First-principles data

According to r²SCAN+rVV10, against HSE06's band edges, P on the S site (P_{S}) in ZnMg2CuLi2Rb3TeS5 (Imm2) has an acceptor transition level of the dopant relative to the valence-band maximum of 0.37 eV and a deepest defect level measured from the nearest band edge of 0.37 eV.
According to a hydrogen-like model (on r²SCAN's band mass), N on the O site (N_{O}) in HfAu2MgO4 (P2/c) (remark: a hydrogen-like estimate) has an acceptor transition level of the dopant relative to the valence-band maximum of 0.04 eV and a deepest defect level measured from the nearest band edge of 0.04 eV.